Calculations on F₆FeLiZn (P-31c, No. 163) with PBE+U yield a unit cell volume of 202.7 Å³ and a number of atoms in the cell of 18.
With r²SCAN, we obtain for KNb2O5 (I41/amd) a volume of the unit cell of 399.0 Å³ and a number of atoms in the cell of 32.
Calculations on Bi₂O₆Sr (P-31m, No. 162) with r²SCAN yield a unit cell volume of 144.3 Å³ and a number of formula units Z of 1.
Calculations on La₂Sb (I4/mmm, No. 139) with WC yield a unit cell volume of 384.3 Å³ and a number of formula units Z of 4.
Calculations on AlO₄W (Pmmm, No. 47) with PBEsol yield a unit cell volume of 122.8 Å³, a number of formula units Z of 2 and a volume per atom of 10.23 Å³.
With MACE-MPA-0 (machine-learned potential), we obtain for IrRh2NiAl4 (R-3m) a cell volume (hexagonal axes, 24 atoms) of 319.8 Å³.
Calculations on Sc2Mg4C (R-3m) with r²SCAN yield a unit-cell volume (hexagonal axes) of 441.8 Å³, a number of formula units Z of 3 and a volume per atom of 21.04 Å³.
With PET-OMat-S (machine-learned potential), we obtain for InGaBi2 (Pmm2) (remark: doubtful: it relaxed to a cell whose proportions differ from the given one's by over 8%) a unit cell volume of 115.0 Å³, a number of formula units Z of 1 and a volume per atom of 28.74 Å³.
With LDA, we obtain for BiInPTl (Cc, No. 9) a conventional cell volume of 497.7 Å³ and a number of formula units Z of 4.
Calculations on N₂ScZr (R-3m, No. 166) with r²SCAN yield a cell volume (hexagonal axes) of 140.5 Å³ and a number of formula units Z of 3.
Calculations on PbSeTeZn (R3m, No. 160) with PBE yield a cell volume V (hexagonal axes) of 405.6 Å³ and a number of formula units Z of 3.
With r2SCAN+rVV10, we obtain for C₁₆H₂₈N₆O₁₆U₂ (P-1, No. 2) a volume of the conventional unit cell of 617.4 Å³ and a number of formula units Z of 1.